Simulation summary

## cubic magnesium aluminate (110) deposited on bcc niobium(110)
r2SCAN+rVV10 results
remark: this method missed its lab check
out-of-plane ε∞ of the film: 2.94